Crystal	Space group	Functional	Onset of direct absorption at 1 per μm [eV]	Calculated onset above band gap [eV]	Onset of direct absorption at 10 per μm [eV]	Direct absorption at 589 nm [per μm]	Efficiency of an ideal solar cell 0.5 μm thick by direct absorption [%]
CsBe$_{2}$PuF$_{8}$	R32	r2SCAN shifted to the HSE06 gap	3.99	0.23	7.33	0.00	0.1
C$_{12}$H$_{32}$S$_{2}$Si$_{4}$	P$\bar{1}$	r2SCAN+rVV10 shifted to the HSE06 gap	5.26	0.30	6.54	0.00	0.0
Na$_{2}$CeAcS$_{4}$	P2/m	r2SCAN+rVV10 shifted to the HSE06 gap	3.12	0.06	5.38	0.00	2.3
LiZnAlF$_{6}$	P$\bar{3}$1c	r2SCAN shifted to the HSE06 gap	9.15	0.70	9.76	0.00	0.0
Rb2HfI4Br2	I4/mmm	r2SCAN+rVV10 shifted to the HSE06 gap	3.34	0.28	3.52	0.00	2.2
BaBi$_{2}$Mo$_{4}$O$_{16}$	C2/c	r2SCAN shifted to the HSE06 gap	4.06	0.01	4.09	0.00	0.0
LaInO$_{3}$ (lanthanum indate)	P6$_{3}$/mmc	r2SCAN shifted to the HSE06 gap	4.02	0.39	4.60	0.00	0.0
CaMn(PO4)2	C2/m	r2SCAN+U shifted to the HSE06 gap	3.21	0.12	3.53	0.00	2.8
Pb8MnSi6O21	R-3c	r2SCAN+U shifted to the HSE06 gap	4.51	0.74	5.20	0.00	0.0
La$_{2}$InSbO$_{7}$	Imma	r2SCAN shifted to the HSE06 gap	4.56	0.73	5.30	0.00	0.0
Ba$_{3}$Gd$_{4}$O$_{9}$	R3	r2SCAN shifted to the HSE06 gap	4.75	0.17	4.96	0.00	0.0
triclinic C₇H₁₂AgN₅S₃	P-1, No. 2	r2SCAN+rVV10 shifted to the HSE06 gap	4.70	0.13	4.96	0.00	0.0
Rb$_{2}$KScF$_{6}$	I4/m	r2SCAN shifted to the HSE06 gap	9.02	0.20	9.43	0.00	0.0
KLi2AcCl6	R3	r2SCAN+rVV10 shifted to the HSE06 gap	6.33	0.15	6.67	0.00	0.0
Mg$_{5}$Te$_{4}$S	I$\bar{4}$m2	r2SCAN+rVV10 shifted to the HSE06 gap	3.14	0.08	4.25	0.00	3.1
BaNb2O3(AsO4)2	R-3m	r2SCAN shifted to the HSE06 gap	3.94	0.30	4.68	0.00	0.1
FrRbSnO$_{3}$	C2/c	r2SCAN shifted to the HSE06 gap	3.68	0.24	4.68	0.00	0.8
Rb$_{2}$SiSe$_{2}$S	C2/m	r2SCAN+rVV10 shifted to the HSE06 gap	4.01	0.54	4.35	0.00	0.2
FrSrAsO$_{4}$	P2$_{1}$/m	r2SCAN shifted to the HSE06 gap	5.90	0.45	6.67	0.00	0.0
K$_{3}$NpCl$_{6}$	P2$_{1}$/c	r2SCAN+rVV10 shifted to the HSE06 gap	5.03	1.22	5.09	0.00	0.0
BaIn$_{2}$O$_{4}$	P2$_{1}$/m	r2SCAN shifted to the HSE06 gap	4.31	0.61	4.69	0.00	0.0
RbKCrO$_{3}$	P$\bar{1}$	r2SCAN+U shifted to the HSE06 gap	3.89	0.50	4.62	0.00	0.5
C8H20Cl4O6Tc	Fdd2	r2SCAN+rVV10 shifted to the HSE06 gap	3.63	0.36	3.69	0.00	0.7
rhombohedral AuNa₃Te₂	#167	r2SCAN+rVV10 shifted to the HSE06 gap	3.21	0.44	3.59	0.00	2.3
KMgAsO4·6H2O	Pmn21	r2SCAN+rVV10 shifted to the HSE06 gap	6.72	0.75	7.19	0.00	0.0
NaTl$_{3}$Mo$_{2}$O$_{8}$	P$\bar{3}$m1	r2SCAN shifted to the HSE06 gap	4.60	0.18	4.93	0.00	0.0